## zinc-blende gallium monoarsenide, silicon replacing gallium neighboring an arsenic-on-gallium antisite (SiGa–AsGa)
r²SCAN results
lowest energy found relative to the nearest pair (charge +3, 5.67 Å apart): -0.17 eV